trigonal GeSiBr in #164, temperature: 300, bands: hse06, carriers: electrons, doping: 19 by strained cells' levels (r2SCAN, without spin-orbit coupling) => electron DP constant 4.6 eV
Au2SbAsTe2 in P21/c, temperature: 600, bands: hse06, carriers: electrons, doping: 19 by strained cells' levels (r2SCAN, without spin-orbit coupling) => electron DP constant 2.2 eV